Computed values

SCAN predicts that sodium indate (space group P63/mmc, no. 194) has a cell volume V (Z = 2) of 121.4 Å³.
r²SCAN gives Ni3In2Te2 (space group R-3m) a cell volume V (hexagonal axes) of 403.4 Å³, a number of formula units Z of 3 and a volume per atom of 19.21 Å³.
r²SCAN predicts that Ho2Rh3Ge5 (space group Ibam, no. 72) has a cell volume V (40 atoms) of 702.0 Å³.
WC gives ScTa4Fe5 (space group P4/mmm, no. 123) a cell volume V (Z = 1) of 141.2 Å³ and a volume per atom of 14.12 Å³.
r²SCAN gives RhZn8 (space group I4/mmm, no. 139) a cell volume V of 247.5 Å³ and a number of formula units Z of 2.
r²SCAN predicts that PtCuAl (space group Pnma) has a cell volume V of 162.2 Å³ and a number of formula units Z of 4.
revPBE0 predicts that AlNbO4 (space group Pnc2) has a cell volume V of 121.8 Å³, a number of formula units Z of 2 and a volume per atom of 10.15 Å³.
GGA-PBEsol gives La3ScO6 (space group R3, no. 146) a cell volume V (hexagonal axes, Z = 3) of 514.7 Å³.